## hafnium zirconium tantalum nitride HfZr2TaN in P4/mmm, #123
r2SCAN results
Zr quadrupolar coupling constant C_Q (absolute value): 44.8 MHz
highest Zr NQR frequency: 13.5 MHz
Ta-site V_zz: 4.88 ×10²¹ V/m²
(V_xx − V_yy)/V_zz at the Ta site: 0.00
Ta quadrupolar coupling constant C_Q (absolute value): 374 MHz
highest Ta NQR frequency: 80.2 MHz

## NiMnO2(OH) in Cmc21, #36
r2SCAN+U results
Mn quadrupolar coupling constant C_Q (absolute value): 20.7 MHz
highest Mn NQR frequency: 6.11 MHz
H-site V_zz: 2.54 ×10²¹ V/m²
(V_xx − V_yy)/V_zz at the H site: 0.02
H quadrupolar coupling constant C_Q (absolute value): 0.175 MHz
highest H NQR frequency: 0.132 MHz

## intermetallic TiV2Ru3 in P4/mmm, #123
r2SCAN results
V quadrupolar coupling constant C_Q (absolute value): 0.559 MHz
highest V NQR frequency: 0.120 MHz

## HfZrPdAg in P4mm
r2SCAN results
Zr quadrupolar coupling constant C_Q (absolute value): 15.6 MHz
highest Zr NQR frequency: 4.67 MHz
Pd-site V_zz: -8.43 ×10²¹ V/m²
(V_xx − V_yy)/V_zz at the Pd site: 0.00
Pd quadrupolar coupling constant C_Q (absolute value): 135 MHz
highest Pd NQR frequency: 40.4 MHz

## Ra2Mg(BO3)2 in R-3m
r2SCAN results
O quadrupolar coupling constant C_Q (absolute value): 4.38 MHz
highest O NQR frequency: 1.22 MHz

## cesium calcium manganese bromide Cs2CaMnBr6 in P-3m1, #164
r2SCAN+U+rVV10 results
Ca quadrupolar coupling constant C_Q (absolute value): 0.917 MHz
highest Ca NQR frequency: 0.196 MHz
Mn-site V_zz: -0.084 ×10²¹ V/m²
(V_xx − V_yy)/V_zz at the Mn site: 0.00
Mn quadrupolar coupling constant C_Q (absolute value): 0.673 MHz
highest Mn NQR frequency: 0.202 MHz

## RbMg4Sb2As in P4/mmm, #123
r2SCAN+rVV10 results
Mg quadrupolar coupling constant C_Q (absolute value): 8.36 MHz
highest Mg NQR frequency: 2.47 MHz
Sb-site V_zz: 3.75 ×10²¹ V/m²
(V_xx − V_yy)/V_zz at the Sb site: 0.00
Sb quadrupolar coupling constant C_Q (absolute value): 49.3 MHz
highest Sb NQR frequency: 14.8 MHz

## Sr2CaTeO6 in R-3, #148
r2SCAN results
Ca quadrupolar coupling constant C_Q (absolute value): 1.22 MHz
highest Ca NQR frequency: 0.261 MHz
Te-site V_zz: 0.123 ×10²¹ V/m²
(V_xx − V_yy)/V_zz at the Te site: 0.00
O-site V_zz: 9.66 ×10²¹ V/m²
(V_xx − V_yy)/V_zz at the O site: 0.16

## lanthanum cobalt rhodium arsenide LaCoRhAs2 in P4/nmm, #129
r2SCAN results
Co quadrupolar coupling constant C_Q (absolute value): 38.9 MHz
highest Co NQR frequency: 8.33 MHz
Rh-site V_zz: -3.92 ×10²¹ V/m²
(V_xx − V_yy)/V_zz at the Rh site: 0.00

## intermetallic ScMn6Sn6 in P6/mmm, #191
r2SCAN results
Mn quadrupolar coupling constant C_Q (absolute value): 34.7 MHz
highest Mn NQR frequency: 9.83 MHz

## calcium cobalt manganese oxide Ca3CoMnO6 in C2/c, #15
r2SCAN+U results
Mn quadrupolar coupling constant C_Q (absolute value): 5.25 MHz
highest Mn NQR frequency: 1.39 MHz

## intermetallic TaNb3Ru2 in Cmmm, #65
r2SCAN results
Ru quadrupolar coupling constant C_Q (absolute value): 49.2 MHz
highest Ru NQR frequency: 14.7 MHz

## magnesium manganese silicide MgMn6Si6 in P6/mmm, #191
r2SCAN results
Mn quadrupolar coupling constant C_Q (absolute value): 53.3 MHz
highest Mn NQR frequency: 15.0 MHz

## Ni7AlGe2 in I4/mmm
r2SCAN results
Ge quadrupolar coupling constant C_Q (absolute value): 0.538 MHz
highest Ge NQR frequency: 0.090 MHz

## TaRu in Cmmm
r2SCAN results
Ru quadrupolar coupling constant C_Q (absolute value): 19.5 MHz
highest Ru NQR frequency: 5.79 MHz

## potassium bismuth tin fluoride KBiSn2F8 in P2/m, #10
r2SCAN+rVV10 results
Bi quadrupolar coupling constant C_Q (absolute value): 340 MHz
highest Bi NQR frequency: 56.6 MHz
Sn-site V_zz: -21.4 ×10²¹ V/m²
(V_xx − V_yy)/V_zz at the Sn site: 0.02

## Ta2CSeS in P3m1, #156
r2SCAN+rVV10 results
S quadrupolar coupling constant C_Q (absolute value): 3.55 MHz
highest S NQR frequency: 1.78 MHz

## barium lanthanum sulfide BaLaS2 in P63/mmc, #194
r2SCAN+rVV10 results
La quadrupolar coupling constant C_Q (absolute value): 10.4 MHz
highest La NQR frequency: 2.23 MHz
S-site V_zz: -0.17 ×10²¹ V/m²
(V_xx − V_yy)/V_zz at the S site: 0.00
S quadrupolar coupling constant C_Q (absolute value): 0.280 MHz
highest S NQR frequency: 0.140 MHz

## Sc8CuGa2 in C2/m
r2SCAN results
Ga quadrupolar coupling constant C_Q (absolute value): 14.6 MHz
highest Ga NQR frequency: 8.13 MHz

## SrPt2O4 in I41/a
r2SCAN results
O quadrupolar coupling constant C_Q (absolute value): 5.29 MHz
highest O NQR frequency: 1.49 MHz

## intermetallic NbZnGa2 in I-4m2, #119
r2SCAN results
Zn quadrupolar coupling constant C_Q (absolute value): 9.12 MHz
highest Zn NQR frequency: 2.74 MHz

## thallium manganese scandium telluride Tl3Mn2ScTe6 in C2/m, #12
r2SCAN+rVV10 results
Sc quadrupolar coupling constant C_Q (absolute value): 2.41 MHz
highest Sc NQR frequency: 0.500 MHz

## lanthanum magnesium germanide La2Mg6Ge3 in P-62m, #189
r2SCAN results
Ge quadrupolar coupling constant C_Q (absolute value): 11.5 MHz
highest Ge NQR frequency: 1.88 MHz

## intermetallic HfVIr in Imma, #74
r2SCAN results
V quadrupolar coupling constant C_Q (absolute value): 3.67 MHz
highest V NQR frequency: 0.786 MHz